Simulation summary

We ran PBEsol+DMFT at 600 K with a fixed double counting, paramagnetic on LiMnPo2 [Pnnm] (double counting: fixed, kelvin: 600) and found that its energy gap from paramagnetic DMFT is 0.0 eV, its largest persistent on-site moment along one axis in the paramagnetic DMFT solution is 3.80 μ_B and its maximum root-mean-square z component of the instantaneous local moment in DMFT is 3.95 μ_B.